Simulation summary

LDA predicts that zinc-blende ZnS in F-43m has a volume of the unit cell (Z = 4) of 147.8 Å³.

HSE06 gives PrB₂O₄Cl in P-1, no. 2 a volume of the unit cell (Z = 2) of 213.4 Å³.

HSE06 gives Ruddlesden-Popper Sr₂TiO₄ in I4/mmm, no. 139 a unit-cell volume (14 atoms) of 189.0 Å³ and a volume per atom of 13.50 Å³.

PBEsol gives InPO4 in P6222 a cell volume V of 327.7 Å³ and a number of formula units Z of 3.

PBEsol predicts that Mg2Sn3O8 in C2/m has a conventional cell volume (Z = 2) of 325.2 Å³ and a volume per atom of 12.51 Å³.

SevenNet-l3i5 (machine-learned potential) gives Mn₅Ni in Pmmm, no. 47 a cell volume of 68.32 Å³ and a number of formula units Z of 1.

optB86b-vdW predicts that WMoP₂I₂ in Pmc2₁, no. 26 has a unit-cell volume (12 atoms) of 265.6 Å³.

PET-MAD-S 1.6 (machine-learned potential) predicts that HfTiPt₂S₈ in C2/m, no. 12 has a volume of the conventional unit cell of 496.4 Å³ and a number of atoms in the cell of 24.

r²SCAN+rVV10 predicts that NaICl₄ in I4/mcm, no. 140 has a cell volume of 648.5 Å³ and a number of formula units Z of 4.

r2SCAN predicts that Sr₂Au₂Sn in P4/mbm, no. 127 has a conventional cell volume of 276.3 Å³ and a number of atoms in the cell of 10.

PBEsol predicts that MgAs₂O₆ in P-31m, no. 162 has a unit cell volume of 90.85 Å³, a number of formula units Z of 1 and a volume per atom of 10.09 Å³.

Stillinger-Weber (force field) predicts that ZnCd₂S₂Se in P1, no. 1 has a unit cell volume of 278.9 Å³ and a number of atoms in the cell of 12.

PBEsol gives Li₂BaSe₂ in P-3m1, no. 164 a unit cell volume of 124.1 Å³, a number of atoms in the cell of 5 and a volume per atom of 24.82 Å³.

PBEsol predicts that Au₃Pd₂Cu₂Al₂ in P3m1, no. 156 has a volume of the unit cell (9 atoms) of 133.5 Å³.

PBEsol gives LaCoC in P4₂/mmc, no. 131 a cell volume V (6 atoms) of 100.0 Å³.

PBEsol gives Ag₂InGaO₄ in P-3m1, no. 164 a unit-cell volume of 106.1 Å³ and a number of formula units Z of 1.